Calculated properties

According to rev-vdW-DF2, SnZrSSe3 in Cm has a unit cell volume of 308.8 Å³ and a number of formula units Z of 2. According to SevenNet-l3i5 (machine-learned potential), B1 CdO has a conventional cell volume (8 atoms) of 109.7 Å³ and a volume per atom of 13.71 Å³.